First-principles data

compound, symmetry, theory, result
Sr2TiRuS6, I4/m, PW91, volume of the conventional unit cell 413.9 Å³; number of formula units Z 2
cubic NiRhCuSn, F-43m, r²SCAN, volume of the conventional unit cell 222.1 Å³; number of atoms in the cell 16